Calculated properties

HSE gives a Mg monovacancy adjacent to Mg-site Na (VMg–NaMg) in B1 magnesium oxide a total spin moment for q = +1 of 4 Bohr magnetons, a total spin moment for q = 0 of 3 Bohr magnetons, a total spin moment for q = -1 of 2 Bohr magnetons, a total spin moment for q = -2 of 1 Bohr magnetons and a total spin moment for q = -3 of 0 Bohr magnetons.
r²SCAN gives NaSeO2Cl (space group P21/m) a conduction-band effective mass along b of 0.21 m_0, an electron effective mass along a direction 10° from [001] of 1.9 m_0 and an electron eff. mass (10° off the (100) normal) of 13 m_0.
r²SCAN gives B4TiV (space group No. 191) a bulk modulus B0 of 277 GPa.
r2SCAN+U predicts that LiCrSnF6 (space group P312) has a Vzz(Li) of -0.017 ×10²¹ V/m², a Li-site field-gradient asymmetry parameter of 0.00, a Li quadrupolar coupling magnitude of 0.016 MHz, a highest zero-field quadrupole resonance frequency of the Li nuclei of 0.008 MHz, a Vzz(Cr) of 0.31 ×10²¹ V/m² and a Cr-site field-gradient asymmetry parameter of 0.00.
r2SCAN+rVV10 predicts that Ba2Cd (space group No. 139) has an energy width ΔE of the hyperbolic window of 0.00 eV and a mean interband ε″ (800–2500 nm) of 23.
GGA-PBEsol gives BeCd2STe2 (space group No. 119) a cell volume per atom of 26.7 Å^3/atom.
rev-vdW-DF2 gives a neutral Al-on-Sc antisite defect (AlSc) (site 2 of 4) in AlN6Sc4Y (space group No. 6) (24-atom supercell) a calculated max. energy gap near EF of 0.401 eV and a calculated energy of the lowest unoccupied state relative to the highest occupied state of 0.401 eV.
r²SCAN predicts that AgO8Te2Y (space group No. 82) has an average phonon frequency of the Ag atoms of 99 cm^-1, an average phonon frequency of the Y atoms of 167 cm^-1, an average phonon frequency of the Te atoms of 219 cm^-1 and an average phonon frequency of the O atoms of 419 cm^-1.
r2SCAN+U predicts that B4CaCr3O12 (space group No. 155) has a mean atoms-in-molecules (AIM) charge on Ca of 1.65 e, a mean atoms-in-molecules (AIM) charge on Cr of 2.02 e, a mean atoms-in-molecules (AIM) charge on B of 2.42 e and a mean atoms-in-molecules (AIM) charge on O of -1.45 e.
HSE06 + SOC gives CdS0.875Te0.125/MgSe on InP(001) a conduction-band edge of MgSe above that of CdS0.875Te0.125 of 1.234 eV, a valence-band edge of CdS0.875Te0.125 above that of MgSe of 0.663 eV, a calculated Eg(CdS0.875Te0.125) of 1.626 eV and a calculated Eg(MgSe) of 3.524 eV.
rev-vdW-DF2 gives Cu2Te3Ti (space group No. 12) a D_calc of 6.65 g/cc, an energy above the lowest-energy combination of other phases of -25 meV/atom and a N(EF) of 0.09 per eV per atom.
r2SCAN+rVV10 gives C16H9MnO6 (space group No. 2) an energy above the convex hull of 278 meV/atom, a cohesive energy (E_coh) of 5.50 eV atom⁻¹ and a D_calc of 1.73 g/cc.